Task: estimate the DFT (r2SCAN) result for In4AlGaN6 (Pm).
Answer: unit cell volume 166.7 Å³, number of formula units Z 1 and volume per atom 13.89 Å³

Q: What does PET-OMat-S (machine-learned potential) give for Sr3SeTe2 (Immm)?
A: The unit cell volume (12 atoms) is 429.1 Å³.

Q: What does DFT (r2SCAN) give for Ni2Pd7 (Fmmm)?
A: The unit cell volume (36 atoms) is 508.4 Å³.

Q: What does DFT (r2SCAN) give for BaGa7 (C2/m)?
A: The unit cell volume is 347.8 Å³ and the number of formula units Z is 2.

Q: What does DFT (PBEsol) give for HfNbCS (P63mc)?
A: The unit cell volume is 111.1 Å³, the number of formula units Z is 2 and the volume per atom is 13.88 Å³.

Q: What does optB88-vdW give for TiTaAl6 (C2/m)?
A: The unit cell volume is 255.6 Å³ and the number of formula units Z is 2.

Q: What does MACE-MPA-0 (machine-learned potential) give for Ti5NiPd2Si8 (Pm)?
A: The unit cell volume is 231.7 Å³ and the number of atoms in the cell is 16.

Q: What does PBE+U give for Tl2NiF5 (Cmcm)?
A: The unit cell volume is 527.0 Å³, the number of formula units Z is 4 and the volume per atom is 16.47 Å³.

Task: estimate the PBE0 result for AcZrNbO6 (P-31c).
Answer: unit cell volume (18 atoms) 269.5 Å³

Q: What does DFT (r2SCAN) give for La3Y2Hf5N10 (R-3m)?
A: The unit cell volume (hexagonal axes) is 825.0 Å³ and the number of formula units Z is 3.

Task: estimate the DFT (r2SCAN) result for NiSn2 (Fm-3m).
Answer: unit cell volume (12 atoms) 241.2 Å³

Task: estimate the DFT (r2SCAN) result for Lu6Se5 (C2/m).
Answer: unit cell volume 511.2 Å³ and number of atoms in the cell 22

Task: estimate the BEEF-vdW result for CZTS (I-4).
Answer: unit cell volume 334.4 Å³, number of atoms in the cell 16 and volume per atom 20.90 Å³

Task: estimate the HSE06+D3 result for Cs2AlAsS (Pbam).
Answer: unit cell volume (20 atoms) 630.0 Å³

Task: estimate the DFT (PBE) result for gold.
Answer: unit cell volume (4 atoms) 72.67 Å³ and volume per atom 18.17 Å³

Task: estimate the DFT (PBEsol) result for wurtzite zinc sulphide.
Answer: unit cell volume 77.09 Å³ and number of formula units Z 2

Q: What does DFT (PBEsol) give for Ba2TeH2 (I4/mmm)?
A: The unit cell volume (Z = 2) is 257.4 Å³.

Task: estimate the SevenNet-l3i5+D3(BJ) (machine-learned potential) result for CsKNiCl5 (Imm2).
Answer: unit cell volume (Z = 2) 478.2 Å³

Task: estimate the DFT (r2SCAN) result for Sc11Os4 (Fm-3m).
Answer: unit cell volume 2370 Å³ and number of formula units Z 8

Task: estimate the HISS result for ZrP12 (Fm-3m).
Answer: unit cell volume 974.0 Å³, number of formula units Z 4 and volume per atom 18.73 Å³

Q: What does DFT (r2SCAN) give for Cu8PdB8C31N32 (P1)?
A: The unit cell volume (Z = 1) is 1250 Å³.

Q: What does r²SCAN+rVV10 give for C12H12Br4CuN2 (P-1)?
A: The unit cell volume (Z = 1) is 378.2 Å³.

Task: estimate the DFT (r2SCAN) result for Ca3YCuSi7 (P-6m2).
Answer: unit cell volume (12 atoms) 236.5 Å³

Task: estimate the DFT (r2SCAN) result for Cs2ZnTiTe4 (Fddd).
Answer: unit cell volume 2651 Å³ and number of atoms in the cell 64

Task: estimate the DFT (r2SCAN) result for Nb2Fe3Al (P63/mmc).
Answer: unit cell volume 166.7 Å³, number of atoms in the cell 12 and volume per atom 13.89 Å³

Q: What does SevenNet-l3i5 (machine-learned potential) give for Co6Mg3AlSi2 (Immm)?
A: The unit cell volume is 285.0 Å³, the number of atoms in the cell is 24 and the volume per atom is 11.87 Å³.

Task: estimate the DFT (r2SCAN) result for AgCu2In (F-43m).
Answer: unit cell volume (16 atoms) 247.8 Å³

Task: estimate the GFN1-xTB (tight binding) result for GaB5N4P2 (Amm2).
Answer: unit cell volume 308.8 Å³, number of atoms in the cell 24 and volume per atom 12.87 Å³

Q: What does r²SCAN+rVV10 give for Sn2MoO5 (P21/c)?
A: The unit cell volume (Z = 8) is 1045 Å³.

Task: estimate the r²SCAN+rVV10 result for Ge3Te2Se (P-3m1).
Answer: unit cell volume (6 atoms) 147.5 Å³ and volume per atom 24.59 Å³

Task: estimate the r²SCAN+rVV10 result for HP-bismuth(III) oxide.
Answer: unit cell volume (Z = 4) 309.8 Å³

Task: estimate the DFT (r2SCAN) result for Cd4AlGa3Bi4Te4 (R3m).
Answer: unit cell volume (hexagonal axes) 1612 Å³ and number of formula units Z 3